DFT results

DFT-HSE06 gives SrHOCl (space group #156) a volume of the conventional unit cell of 76.61 Å³ and a number of formula units Z of 1. DFT-HSE06 gives V<sub>2</sub>Ir<sub>3</sub>In (space group #123) a volume of the conventional unit cell of 87.14 Å³ and a number of atoms in the cell of 6.